DFT results

V5Li3O8 (C2/m, monoclinic) / HSE06 / largest sphere-integrated V moment magnitude 2.09 Bohr magnetons
Ba2WO5 (Pnma), gap: HSE06, wavelength: 589, thickness: 500 / r2SCAN with independent particles and HSE06's gap, where absorption reaches 1 per μm (remark: by direct transitions alone, 0.08 eV above the indirect gap) / photon energy at which the absorption coefficient reaches 1 μm⁻¹ 4.40 eV
BiBa4I3 (P2/c, monoclinic) / r2SCAN+rVV10 / calculated band gap with SOC 0.00 eV
CaBaGeO4 (P2_1/m, monoclinic), n-type carriers / r2SCAN with spin–orbit coupling / max. power factor/τ (T = 300 K) 2.8 ×10¹⁰ W/(m K² s) / max. power factor/τ (T = 600 K) 7.7 ×10¹⁰ W/(m K² s) / max. power factor/τ (T = 900 K) 14 ×10¹⁰ W/(m K² s)
AlIn4AgTe8 (P-42m, tetragonal) / r2SCAN+rVV10 / B_0 30 GPa
SnCa (Cmcm, orthorhombic) / PBEsol with spin–orbit coupling / T_c using a Morel–Anderson pseudopotential μ* of 0.10 0.49 K / T_c using a Morel–Anderson pseudopotential μ* of 0.16 0.00 K
Rb3UNp2Se6 (C2/m) / r2SCAN+rVV10 / average volume per atom 32.0 A^3/atom
Y2ScAu2 (P4/mbm) / r2SCAN / average QTAIM atomic volume of Y 16.5 Å³ / average QTAIM atomic volume of Sc 19.4 Å³ / average QTAIM atomic volume of Au 34.1 Å³
Cu2In2SeS3 (C2) / r2SCAN / distance to the convex hull 3 meV per atom / cohesive energy E_c 3.61 eV atom⁻¹ / density ρ 5.02 g/cc
MoWNb2Se8 (P1, triclinic), neutral Se-site vacancy (VSe) (site 7 of 8), 24-atom cell / r2SCAN+rVV10 (remark: doubtful: the average over energy may be far from the value at the Fermi level itself, and can even change the other way) / DOS within ~0.4 eV of E_F 0.342 states/eV per atom
TiZn2Si (P4/mmm) / MACE-MPA-0 (machine-learned potential) / B_0 128 GPa
Ge3As2P (C2/m) / r2SCAN+rVV10 / bulk modulus under hydrostatic loading 23.4 GPa